Calculated properties

Task: estimate the r2SCAN+rVV10 result for F-43m NiMnSb(111) on P63/mmc Co(0001).
Answer: work of separation W_sep 3.40 J/m², minimum distance across the interface d_min 2.49 angstrom and work function difference (film minus the substrate) -1.72 eV

Task: estimate the r2SCAN+rVV10 result for a film of cubic TiN(100) on monoclinic ZnWO4(010) (remark: this method failed a lab check: work of separation).
Answer: work of separation W_sep 0.83 J/m²

Q: What does r2SCAN+rVV10 give for a film of perovskite CaSnO3(010) on tetragonal AlInAs2(100) [zincblende (110)], lattice match 3?
A: The work of separation W_sep is 1.67 J/m², the minimum distance across the interface d_min is 1.72 angstrom and the interface dipole is -0.730 eV.

Q: What does r2SCAN+rVV10 give for P-3m1 Nd2O2S(0001) on Cmcm Ta3N5(001)?
A: The work of separation W_sep is 1.68 J/m², the minimum distance across the interface d_min is 2.02 angstrom and the interface dipole is -0.0992 eV.